Calculated properties

According to DFT-PBEsol, monoclinic Zn₃Hg₃Se₄Te₂ (space group Cm) has a cell volume V (24 atoms) of 655.9 Å³.
According to DFT-PBEsol, hexagonal La₂KCsO₄ (space group P6̄m2) has a unit cell volume of 155.1 Å³ and a number of formula units Z of 1.
According to DFT-r2SCAN, cubic BAs has a volume of the unit cell (Z = 4) of 109.7 Å³.
At the DFT-PBEsol level, orthorhombic CuK₂Br (space group Cmcm) shows a unit cell volume of 546.9 Å³ and a number of atoms in the cell of 16.
At the GFN1-xTB (tight binding) level, orthorhombic MoNbSSe₃ (space group Pmm2) shows a unit cell volume (12 atoms) of 220.0 Å³.
According to DFT-PBEsol, ZrNiAgAl (space group P-3m1) has a conventional cell volume (8 atoms) of 129.6 Å³ and a volume per atom of 16.20 Å³.
According to MACE-MPA-0 (machine-learned potential), B1 CdS has a cell volume of 166.9 Å³, a number of atoms in the cell of 8 and a volume per atom of 20.87 Å³.
According to PET-OMat-S (machine-learned potential), tetragonal SnKCsN₂ (space group P4̄m2) has a volume of the unit cell of 136.7 Å³, a number of formula units Z of 1 and a volume per atom of 27.35 Å³.
At the DFT-r2SCAN level, cubic ZnIrHfY (space group F4̄3m) shows a cell volume of 307.3 Å³ and a number of formula units Z of 4.
According to PBE+D3(BJ), Hg2SeTe (space group P3m1) has a volume of the unit cell of 131.1 Å³, a number of atoms in the cell of 4 and a volume per atom of 32.78 Å³.
At the WC level, orthorhombic AlGa₂ScN₄ (space group Pmm2) shows a unit cell volume of 96.45 Å³ and a number of formula units Z of 1.
At the r2SCAN+D3(BJ) level, triclinic Nb₄Ni₂S₈TeSe₃ (space group P1) shows a conventional cell volume (18 atoms) of 361.4 Å³.
At the PET-OMat-S+D3(BJ) (machine-learned potential) level, SnSi5N8 (space group Pm) shows a cell volume (14 atoms) of 158.1 Å³ and a volume per atom of 11.29 Å³.
According to DFT-r2SCAN, LaCuOS (space group P4/nmm) has a volume of the unit cell (Z = 2) of 135.2 Å³ and a volume per atom of 16.90 Å³.
According to DFT-PBEsol, trigonal Sn₂CuCo (space group P3̄m1) has a unit cell volume of 69.12 Å³ and a number of formula units Z of 1.
At the DFT-r2SCAN level, LaGa2Si2 (space group P-3m1) (remark: doubtful: two programs disagree under PBEsol) shows a unit cell volume of 108.8 Å³, a number of atoms in the cell of 5 and a volume per atom of 21.77 Å³.